{"formula": "RbSrSnSe3", "sg": "Cmcm, No. 63", "xc": "r2SCAN+rVV10", "quadrupole coupling size (Sr) [MHz]": 18.8, "highest NQR line (Sr) [MHz]": 3.08, "field gradient Vzz (Sn) [×10²¹ V/m²]": 12.4, "field gradient's asymmetry (Sn)": 0.43}
{"formula": "CuAsTeO6", "sg": "P-31c, No. 163", "xc": "r2SCAN+U", "quadrupole coupling size (O) [MHz]": 8.00, "highest NQR line (O) [MHz]": 2.22}
{"formula": "Ti9GaAl2", "sg": "P4/mmm, No. 123", "xc": "r2SCAN", "quadrupole coupling size (Al) [MHz]": 0.500, "highest NQR line (Al) [MHz]": 0.150}
{"formula": "Zr2NbRu3", "sg": "Cmmm", "xc": "r2SCAN", "quadrupole coupling size (Nb) [MHz]": 5.65, "highest NQR line (Nb) [MHz]": 0.936}
{"formula": "Cs2K5O2Br3", "sg": "I4/mmm", "xc": "r2SCAN+rVV10", "quadrupole coupling size (O) [MHz]": 0.288, "highest NQR line (O) [MHz]": 0.086}
{"formula": "ZrTi2Ni6", "sg": "P-1, No. 2", "xc": "r2SCAN", "quadrupole coupling size (Ti) [MHz]": 7.96, "highest NQR line (Ti) [MHz]": 1.54}
{"formula": "La2CoAuN", "sg": "P4/mmm, No. 123", "xc": "r2SCAN", "quadrupole coupling size (Co) [MHz]": 73.7, "highest NQR line (Co) [MHz]": 15.8, "quadrupole coupling size (N) [MHz]": 0.076, "highest NQR line (N) [MHz]": 0.061}
{"formula": "CsMnP6O18", "sg": "P-1, No. 2", "xc": "r2SCAN+U", "quadrupole coupling size (Mn) [MHz]": 23.3, "highest NQR line (Mn) [MHz]": 6.82}
{"formula": "Na2InCrO4", "sg": "P2/m", "xc": "r2SCAN+U", "quadrupole coupling size (Cr) [MHz]": 4.99, "highest NQR line (Cr) [MHz]": 2.55}
{"formula": "Hf3Zr2NbN6", "sg": "C2/m, No. 12", "xc": "r2SCAN", "quadrupole coupling size (Nb) [MHz]": 3.93, "highest NQR line (Nb) [MHz]": 0.652}
{"formula": "pyrochlore Lu2Mn2O7", "xc": "r2SCAN+U", "quadrupole coupling size (Mn) [MHz]": 22.6, "highest NQR line (Mn) [MHz]": 6.77}
{"formula": "Ba2SrSb2", "sg": "P4/mbm, No. 127", "xc": "r2SCAN+rVV10", "quadrupole coupling size (Sr) [MHz]": 112, "highest NQR line (Sr) [MHz]": 18.7, "field gradient Vzz (Sb) [×10²¹ V/m²]": -10.6, "field gradient's asymmetry (Sb)": 0.16, "quadrupole coupling size (Sb) [MHz]": 139, "highest NQR line (Sb) [MHz]": 41.3}
{"formula": "Bi2CuF12", "sg": "P-1", "xc": "r2SCAN+U+rVV10", "quadrupole coupling size (Cu) [MHz]": 138, "highest NQR line (Cu) [MHz]": 76.1}
{"formula": "Y3Mg3ZnAl2", "sg": "P-62m, No. 189", "xc": "r2SCAN", "quadrupole coupling size (Al) [MHz]": 4.84, "highest NQR line (Al) [MHz]": 1.45}
{"formula": "Mg3NiRh2Zn3", "sg": "P-62m, No. 189", "xc": "r2SCAN", "quadrupole coupling size (Ni) [MHz]": 2.01, "highest NQR line (Ni) [MHz]": 1.01, "field gradient Vzz (Rh) [×10²¹ V/m²]": -6.26, "field gradient's asymmetry (Rh)": 0.00, "field gradient Vzz (Zn) [×10²¹ V/m²]": 4.40, "field gradient's asymmetry (Zn)": 0.57}
{"formula": "KGd2NbO6", "sg": "C2/m, No. 12", "xc": "r2SCAN", "quadrupole coupling size (Nb) [MHz]": 68.2, "highest NQR line (Nb) [MHz]": 11.4}
{"formula": "TiIrPtGa", "sg": "I-4m2, No. 119", "xc": "r2SCAN", "quadrupole coupling size (Ga) [MHz]": 8.11, "highest NQR line (Ga) [MHz]": 4.06}
{"formula": "TlAgMnBr4", "sg": "P21/m", "xc": "r2SCAN+U+rVV10", "quadrupole coupling size (Mn) [MHz]": 20.8, "highest NQR line (Mn) [MHz]": 5.67}
{"formula": "BiHgN", "sg": "C2/m", "xc": "r2SCAN+rVV10", "quadrupole coupling size (N) [MHz]": 5.55, "highest NQR line (N) [MHz]": 4.21}
{"formula": "Sr4InS5", "sg": "I4", "xc": "r2SCAN+rVV10", "quadrupole coupling size (In) [MHz]": 14.3, "highest NQR line (In) [MHz]": 2.38}
{"formula": "Ca6AlSb2", "sg": "P-62m", "xc": "r2SCAN+rVV10", "quadrupole coupling size (Sb) [MHz]": 68.4, "highest NQR line (Sb) [MHz]": 20.5}
{"formula": "K2SmMoO4(PO4)", "sg": "Ibca, No. 73", "xc": "r2SCAN", "quadrupole coupling size (Mo) [MHz]": 1.81, "highest NQR line (Mo) [MHz]": 0.509, "field gradient Vzz (P) [×10²¹ V/m²]": 1.77, "field gradient's asymmetry (P)": 0.12}
{"formula": "SrCu10In", "sg": "Pmmm, No. 47", "xc": "r2SCAN", "quadrupole coupling size (In) [MHz]": 260, "highest NQR line (In) [MHz]": 43.2}
{"formula": "CuNiP2O7", "sg": "P-1, No. 2", "xc": "r2SCAN+U", "quadrupole coupling size (Ni) [MHz]": 9.96, "highest NQR line (Ni) [MHz]": 5.71}